Simulation summary

Within r2SCAN meta-GGA, RbInMo2O8 (rubidium indium molybdate) in P-3m1 is found to have a magnetic moment per formula unit of 0.00 μB. KH2MnPO5 in Pmn21 was studied in GGA-PBEsol (remark: not the ground state), where its magnetic moment per formula unit equals 5.0 μB. Within HSE06 hybrid DFT, LiPrS2 in R-3m (remark: other calculations of this phase find no net moment) is found to have a magnetic moment per formula unit of 2.0 μB. Within r2SCAN meta-GGA, Fe5Co6Si in Immm is found to have a magnetic moment per formula unit of 25.35 μB.